First-principles data

- Sc4Bi3Se (P4/mmm): r2SCAN+rVV10 volume of the unit cell (Z = 1) 201.8 Å³
- Cu$_2$CdPbTe$_4$ (I$\bar{4}$2m): PET-OMat-S (machine-learned potential) unit cell volume (Z = 2) 510.1 Å³, volume per atom 31.88 Å³
- alpha-Mg$_2$V$_2$O$_7$: N12 conventional cell volume (44 atoms) 507.7 Å³
- AgP$_2$ (P2$_1$/c): PBEsol unit-cell volume (12 atoms) 219.2 Å³, volume per atom 18.26 Å³
- PbWO$_4$ (I4$_1$/amd): WC volume of the unit cell 410.7 Å³, number of atoms in the cell 24, volume per atom 17.11 Å³
- MgTa$_2$N$_4$ (Cmcm): r²SCAN unit cell volume 310.8 Å³, number of formula units Z 4
- HfZrBi (Pnma): r²SCAN unit cell volume (12 atoms) 282.0 Å³
- B11 TiAg: EAM (force field) volume of the conventional unit cell 70.80 Å³, number of atoms in the cell 4